{"compound": "tetragonal Sn4SbAs2", "space_group": "I-42m, No. 121", "system": "(101) surface, 15.7 Å thick film", "method": "DFT (r2SCAN)", "density of states within about 0.2 eV of the Fermi energy [states/eV per atom]": 0.360}
{"compound": "trigonal titanium ruthenium iridium silicide (TiRuIr2Si5)", "space_group": "P3m1, No. 156", "method": "DFT (r2SCAN)", "density of states within about 0.2 eV of the Fermi energy [states/eV per atom]": 0.406}
{"compound": "tetragonal iron nickel zinc phosphide (Fe2NiZnP)", "space_group": "P4/mmm, No. 123", "method": "DFT-LDA", "remark": "not the ground state", "density of states within about 0.2 eV of the Fermi energy [states/eV per atom]": 0.998, "spin polarisation near the Fermi level [%]": -40.30, "maximum local spin moment [μB]": 1.593}
{"compound": "Au2AgCuIn2", "space_group": "P-4m2", "method": "r²SCAN+SOC", "density of states within about 0.2 eV of the Fermi energy [states/eV per atom]": 0.368}
{"compound": "tetragonal Ru-Rh-Al compound RuRh4Al5", "space_group": "P4/mmm, No. 123", "method": "WC", "density of states within about 0.2 eV of the Fermi energy [states/eV per atom]": 0.234}
{"compound": "rhombohedral Ba-Ca-Au-Ga compound BaCaAuGa", "space_group": "R3m, No. 160", "method": "r²SCAN+SOC", "density of states within about 0.2 eV of the Fermi energy [states/eV per atom]": 0.629}
{"compound": "tetragonal Ta-V-Rh compound Ta2VRh", "space_group": "P4/mmm, No. 123", "method": "DFT-LDA", "density of states within about 0.2 eV of the Fermi energy [states/eV per atom]": 0.824, "mean Fermi velocity ⟨vF⟩ [10⁵ m/s]": 3.412}
{"compound": "rhombohedral CdGaAsTe", "space_group": "R3m, No. 160", "method": "DFT (PBEsol)", "density of states within about 0.2 eV of the Fermi energy [states/eV per atom]": 0.051}
{"compound": "rutile VO2", "system": "uniaxial [110] strain of -1.5%", "method": "DFT (PBEsol)", "density of states within about 0.2 eV of the Fermi energy [states/eV per atom]": 0.496, "spin polarisation near the Fermi level [%]": 86.83, "maximum local spin moment [μB]": 1.033, "strain energy per atom [meV atom⁻¹]": 3.475, "uniaxial stress (+ tensile, − compressive) [GPa]": -7.400}
{"compound": "NiTe", "system": "sheet, two layers, parallel, Te over Ni", "method": "rVV10", "density of states within about 0.2 eV of the Fermi energy [states/eV per atom]": 0.863, "bilayer E_bind per unit area [J m⁻²]": 0.631}
{"compound": "orthorhombic Ba-Pd-Ag compound Ba6PdAg5", "space_group": "Cmmm, No. 65", "system": "(100) surface, 8.4 Å thick film", "method": "N12", "density of states within about 0.2 eV of the Fermi energy [states/eV per atom]": 0.824}
{"compound": "tetragonal Ca-Ag-Pb compound CaAg6Pb2", "space_group": "P4/mmm, No. 123", "method": "DFT (PBEsol)", "remark": "doubtful: the k-mesh, or the interpolation on it, may be too coarse", "density of states within about 0.2 eV of the Fermi energy [states/eV per atom]": 0.358}
{"compound": "W7Ni6", "space_group": "R-3m", "system": "(10-11) surface, 12.2 Å film", "method": "DFT (PBEsol)", "density of states within about 0.2 eV of the Fermi energy [states/eV per atom]": 1.006}
{"compound": "C2CuN2Se2", "space_group": "C2/m", "system": "at 0.5 GPa", "method": "r²SCAN+D3(BJ)", "density of states within about 0.2 eV of the Fermi energy [states/eV per atom]": 0.233, "spin polarisation near the Fermi level [%]": -13.44, "maximum local spin moment [μB]": 0.231}
{"compound": "monoclinic Fe-Pd compound Fe2Pd5", "space_group": "C2/c, No. 15", "system": "(001) surface, 3.5 Å thick film", "method": "DFT (r2SCAN)", "density of states within about 0.2 eV of the Fermi energy [states/eV per atom]": 0.791, "spin polarisation near the Fermi level [%]": -46.31, "maximum local spin moment [μB]": 3.444}
{"compound": "Ca2Ir3As4", "space_group": "P4mm", "method": "DFT (r2SCAN)", "remark": "doubtful", "density of states within about 0.2 eV of the Fermi energy [states/eV per atom]": 0.363}
{"compound": "tetragonal Ba-Zn-In compound BaZnIn3", "space_group": "I4mm, No. 107", "method": "DFT (PBEsol)", "density of states within about 0.2 eV of the Fermi energy [states/eV per atom]": 0.357}
{"compound": "U2N2Te", "space_group": "I4/mmm", "method": "DFT (PBEsol)", "density of states within about 0.2 eV of the Fermi energy [states/eV per atom]": 1.451, "spin polarisation near the Fermi level [%]": 97.98, "maximum local spin moment [μB]": 1.462}
{"compound": "hexagonal Ti-Zn-Al compound TiZnAl", "space_group": "P63/mmc, No. 194", "system": "uniaxial [1-100] strain of -2%", "method": "MS1", "remark": "doubtful", "density of states within about 0.2 eV of the Fermi energy [states/eV per atom]": 0.481}
{"compound": "cubic Nb-Ga-Sn compound Nb6GaSn", "space_group": "Pm-3, No. 200", "method": "AM05", "density of states within about 0.2 eV of the Fermi energy [states/eV per atom]": 1.554}
{"compound": "monoclinic platinum tantalum niobium telluride (PtTaNbTe6)", "space_group": "Cm, No. 8", "system": "(001) biaxial strain, ε = +1.5%", "method": "HSE12s", "density of states within about 0.2 eV of the Fermi energy [states/eV per atom]": 0.201}
{"compound": "Zr4TaC5", "space_group": "I4/m", "method": "MS0", "density of states within about 0.2 eV of the Fermi energy [states/eV per atom]": 0.183}
{"compound": "orthorhombic V-Fe compound V2Fe", "space_group": "Fddd, No. 70", "method": "WC", "density of states within about 0.2 eV of the Fermi energy [states/eV per atom]": 0.890}
{"compound": "rhombohedral In4AlAs3Sb2", "space_group": "R3m, No. 160", "system": "(0001) plane strained biaxially by +1.5%, remaining dimensions unchanged", "method": "DFT (PBEsol)", "density of states within about 0.2 eV of the Fermi energy [states/eV per atom]": 0.044, "strain energy per atom [meV atom⁻¹]": 4.870, "average of the two in-plane principal stresses (tension taken as positive) [GPa]": 1.700}
{"compound": "tetragonal Ca-Sr-Pd compound CaSr3Pd", "space_group": "I4mm, No. 107", "method": "DFT (PBEsol)", "density of states within about 0.2 eV of the Fermi energy [states/eV per atom]": 0.734, "modulus of rigidity (Hill average) [GPa]": 11.48, "Young's modulus E in the Hill approximation [GPa]": 28.37, "second-order elastic constant C11 [GPa]": 42.82, "second-order elastic constant C12 [GPa]": 10.32, "second-order elastic constant C13 [GPa]": 8.89}
{"compound": "tetragonal Hf-Cr-Pt compound Hf2CrPt", "space_group": "P4/mmm, No. 123", "method": "DFT (PBEsol)", "density of states within about 0.2 eV of the Fermi energy [states/eV per atom]": 0.723, "mean Fermi velocity ⟨vF⟩ [10⁵ m/s]": 3.797, "spin polarisation near the Fermi level [%]": -22.38, "modulus of rigidity (Hill average) [GPa]": 67.90, "Young's modulus E in the Hill approximation [GPa]": 180.8, "second-order elastic constant C11 [GPa]": 271.5}
{"compound": "tetragonal lanthanum gallium selenide (La5GaSe4)", "space_group": "I4/m, No. 87", "method": "HISS", "density of states within about 0.2 eV of the Fermi energy [states/eV per atom]": 0.324}
{"compound": "tetragonal Mg-Au-Al compound MgAu7Al2", "space_group": "I4/mmm, No. 139", "system": "(110) surface, 8.5 Å thick film", "method": "DFT (r2SCAN)", "density of states within about 0.2 eV of the Fermi energy [states/eV per atom]": 0.269}
{"compound": "trigonal Sc-Pd-In compound ScPd2In2", "space_group": "P-3m1, No. 164", "system": "(0001) surface, 10.9 Å thick film", "method": "DFT (r2SCAN)", "density of states within about 0.2 eV of the Fermi energy [states/eV per atom]": 0.315}
{"compound": "tetragonal Ag-Cu-Zn compound AgCu2Zn4", "space_group": "I4/mmm, No. 139", "system": "fixed MgCu2Zn4 cell", "method": "DFT (r2SCAN)", "density of states within about 0.2 eV of the Fermi energy [states/eV per atom]": 0.220}
{"compound": "tetragonal strontium silver gallium sulfide (SrAg2GaS4)", "space_group": "I-42m, No. 121", "system": "(100) surface, 13.5 Å thick film", "method": "DFT (PBEsol)", "remark": "doubtful: the cells may differ in a second way, such as a distortion that only some of them made, so their differences needn't come from the stated change", "density of states within about 0.2 eV of the Fermi energy [states/eV per atom]": 0.399}
{"compound": "tetragonal tin lead silicide (SnPb5Si2)", "space_group": "I-4, No. 82", "method": "DFT (r2SCAN)", "density of states within about 0.2 eV of the Fermi energy [states/eV per atom]": 0.144}